Simulation summary

According to PBEsol, ordered Cd0.75Zn0.25Se0.625Te0.375 (P3m1, no. 156) has a volume of 29 Å³/atom. According to r2SCAN, La4Sn2Si (C2/m) has a volume of 32 Å³/atom. At the r2SCAN level, In5Au2Ba (C2/m, no. 12) shows a volume of 26 Å³/atom. At the SevenNet-0 (machine-learned potential) level, Ir5WTi3Ta3 (Cmm2, no. 35) ((1+1) SL) (remark: doubtful: it relaxed to a cell whose proportions differ from the given one's by over 8%) shows a volume of 16 Å³/atom. According to TM, Al4Ti3O12 (R-3) has a volume of 9 Å³/atom. According to r2SCAN, W31Zr (Fm-3m, no. 225) has a volume of 16 Å³/atom. At the r2SCAN level, SnCaRb2Te4 (I-42m, no. 121) shows a volume of 39 Å³/atom. According to r2SCAN, Ge4MoReN8 (Pmma, no. 51) has a volume of 11 Å³/atom. At the r²SCAN+rVV10 level, RbLiTl2Cl8 (R32) shows a volume of 28 Å³/atom. At the r2SCAN level, Ga3Mg9Ba (C2/m, no. 12) shows a volume of 23 Å³/atom. At the r2SCAN level, Zr3Ti2Zn (P4/mmm) shows a volume of 20 Å³/atom. According to r²SCAN+rVV10, CsAmS2 (R-3m) has a volume of 30 Å³/atom. According to r2SCAN, Tc2AcLaO10 (P-4m2, no. 115) has a volume of 18 Å³/atom. At the r²SCAN+rVV10 level, Sn3Bi2Te6 (R-3m, no. 166) shows a volume of 33 Å³/atom. At the r²SCAN+U+rVV10 level, NiTlBr3 (Pnma, no. 62) shows a volume of 26 Å³/atom. According to r²SCAN+D3(BJ), ordered InAl0.5Ga0.5Se3 (R3m, no. 160) has a volume of 25 Å³/atom. According to PET-OMat-S (machine-learned potential), CdTlSbTe (R3m) has a volume of 38 Å³/atom. At the PET-OMAD-S (machine-learned potential) level, Ga2Al6P6BiSb (Cm) (at 1.5 GPa) shows a volume of 22 Å³/atom. At the BEEF-vdW level, SnCaSe2 (P4/mmm, no. 123) shows a volume of 28 Å³/atom. At the r2SCAN level, ZrZnBa2S5 (Pmc2_1, no. 26) shows a volume of 27 Å³/atom. At the r2SCAN level, Ag3B7O13Cl (F-43c, no. 219) shows a volume of 10 Å³/atom. According to PBEsol, RhZnTi4 (P4/nmm, no. 129) (4 GPa) has a volume of 15 Å³/atom. At the r2SCAN level, Ni4Sc3Ge4 (Immm, no. 71) shows a volume of 15 Å³/atom. According to r²SCAN+rVV10, InRb6As3 (P2_1/m, no. 11) has a volume of 35 Å³/atom.